* C2/c Bi2Ti4O11(201) on P-3m1 SnSe2(0001): r2SCAN+rVV10 with HSE06 band edges valence band offset (Bi₂Ti₄O₁₁ relative to SnSe₂) -1.27 eV, conduction band offset (Bi₂Ti₄O₁₁ relative to SnSe₂) 1.02 eV
* cubic GaSb(110)/orthorhombic MoO₃(100) junction, coincidence cell 2: r2SCAN+rVV10 with HSE06 band edges valence band offset (GaSb relative to MoO₃) 2.56 eV, conduction band offset (GaSb relative to MoO₃) -0.0266 eV
* R-3m GeSb2Te4(0001) on P-3m1 CaI2(0001): r2SCAN+rVV10 with HSE06 band edges valence band offset (GeSb₂Te₄ relative to CaI₂) 2.14 eV
* cubic Ca₃SnO(100)/rhombohedral AlF₃(011̄2) junction, coincidence cell 2: r2SCAN+rVV10 with HSE06 band edges valence band offset (Ca₃SnO relative to AlF₃) 9.46 eV, conduction band offset (Ca₃SnO relative to AlF₃) -1.05 eV
* tetragonal ScVO₄(101)/tetragonal BaWO₄(001) junction: r2SCAN+rVV10 with HSE06 band edges valence band offset (ScVO₄ relative to BaWO₄) 0.798 eV, conduction band offset (ScVO₄ relative to BaWO₄) -1.28 eV
* orthorhombic Ba₂ZnSb₂(011)/rhombohedral RbSmO₂(101̄4) junction, coincidence cell 2: r2SCAN+rVV10 with HSE06 band edges (remark: 4f levels left out) valence band offset (Ba₂ZnSb₂ relative to RbSmO₂) 1.88 eV, conduction band offset (Ba₂ZnSb₂ relative to RbSmO₂) -2.39 eV
* hexagonal MoS₂(0001)/cubic SrTiO₃(100) junction: r2SCAN+rVV10 with HSE06 band edges valence band offset (MoS₂ relative to SrTiO₃) 1.15 eV, conduction band offset (MoS₂ relative to SrTiO₃) -0.74 eV
* anti-Ruddlesden-Popper Ca₄P₂O(001)/hexagonal Na₃Sb(0001) junction: r2SCAN+rVV10 with HSE06 band edges valence band offset (Ca₄P₂O relative to Na₃Sb) -0.31 eV, conduction band offset (Ca₄P₂O relative to Na₃Sb) 0.84 eV
* rock-salt KF(100)/antiperovskite Sr₃BiN(100) junction: r2SCAN+rVV10 with HSE06 band edges valence band offset (KF relative to Sr₃BiN) -6.88 eV, conduction band offset (KF relative to Sr₃BiN) 0.794 eV
* F-43m SiGe(110) on I-42d MgGeP2(110): r2SCAN+rVV10 (remark: not checked against measurements) valence band offset (SiGe relative to MgGeP₂) 1.19 eV
* tetragonal GeO₂(100)/monoclinic LuTaO₄(010) junction: r2SCAN+rVV10 with HSE06 band edges valence band offset (GeO₂ relative to LuTaO₄) -0.63 eV, conduction band offset (GeO₂ relative to LuTaO₄) -2.59 eV
* chalcopyrite ZnSnSb₂(110)/chalcopyrite CuInTe₂(110) junction: HSE06 (remark: not checked against measurements) valence band offset (ZnSnSb₂ relative to CuInTe₂) 0.40 eV, conduction band offset (ZnSnSb₂ relative to CuInTe₂) -0.08 eV
* SiO₂(100) [I4̄2d]/cubic Lu₂O₃(110) junction: r2SCAN+rVV10 with HSE06 band edges valence band offset (SiO₂ relative to Lu₂O₃) -2.27 eV, conduction band offset (SiO₂ relative to Lu₂O₃) -0.16 eV
* trigonal La₂O₃(0001)/monoclinic MgV₂O₆(001) junction: r2SCAN+rVV10 with HSE06 band edges valence band offset (La₂O₃ relative to MgV₂O₆) 0.50 eV, conduction band offset (La₂O₃ relative to MgV₂O₆) 1.79 eV
* Fm-3m BaF2(111) on P-3m1 SrMg2As2(0001), fit 2: r2SCAN+rVV10 with HSE06 band edges valence band offset (BaF₂ relative to SrMg₂As₂) -6.01 eV, conduction band offset (BaF₂ relative to SrMg₂As₂) 0.968 eV
* tetragonal ScVO₄(110)/enargite Cu₃AsS₄(110) junction: r2SCAN+rVV10 with HSE06 band edges valence band offset (ScVO₄ relative to Cu₃AsS₄) -3.19 eV, conduction band offset (ScVO₄ relative to Cu₃AsS₄) -0.02 eV